DFT results

crystal  symmetry  method  remark  total magnetic moment [μB per formula unit]
sillenite Bi12GeO20  -  r²SCANh  -  0.00
Mg5Au4Bi  P4/mmm  DFT (r2SCAN)  -  0.00
BaWN3  P21/c  HSE06+D3  -  0.00
Nb7Mn6C8  P6/m  DFT (PBE)  another spin order may be lower  7.08
L10 MnGa  -  DFT (r2SCAN)  -  0.00
CrVBi2  P-3m1  DFT (PBEsol)  another spin order may be lower  4.77
BaSr2Co3O6  P6322  PBE+U  another spin order may be lower  9.0
MgGa2S4  Fd-3m  r²SCAN+rVV10  -  0.00
α-arsenic triselenide  -  r²SCAN+rVV10  -  0.00
Ba8Ca8La8Bi7NbO48  C2/m  r²SCANh  -  0.00
TlCoS2  R-3m  DFT (PBE)  -  0.00
SrCaIr2Fe2Sn4  C222  optB86b-vdW  not the ground state  4.47
Cu2MgSiSe2S2  C2  hybrid DFT (HSE06)  -  0.00
AgAu8  I4/mmm  DFT (r2SCAN)  -  0.00
Ra2SrBr6  P-6  r²SCAN+rVV10  -  0.00
KSe2  Cmc21  r²SCAN+rVV10  -  0.00
CaGeSi  Cmcm  DFT (PBE)  -  0.00
LiBaThZnSi2  P3m1  DFT (r2SCAN)  the magnetic order is undecided  0.61
Co6BSi2  P-62m  DFT-LDA  other calculations of this phase find no net moment  3.10
Ti5RuNb18O36  P1  r²SCAN+U  the magnetic order is undecided  1.98
MnIrRhSn  Pmmm  PBEsol+SOC  not the ground state  4.28
SrRhO3  Imma  r²SCAN+D3(BJ)-ATM  -  1.0
Li2InBr3  Cmcm  r²SCAN+rVV10  -  0.00
K2TaNbO6  R3m  hybrid DFT (HSE06)  -  0.00
Mg3Zn12GeF32  Cmmm  r²SCAN+rVV10  -  0.00
Sc2ZrTi2N6  Cmcm  DFT (r2SCAN)  -  0.00
wadeite-type K2HfSi3O9  -  hybrid DFT (HSE06)  -  0.00
Ag8O3  P-3m1  DFT (r2SCAN)  -  0.00
SrMn3HfN5  Pmmn  DFT (r2SCAN)  -  0.00
Hf4B3C2  Cmcm  r²SCAN+rVV10  -  0.00
Y3Cr5O12  Ia-3d  DFT (PBEsol)  another spin order may be lower  15.0
YHf6Ru4Al  P4/mmm  DFT (r2SCAN)  -  0.00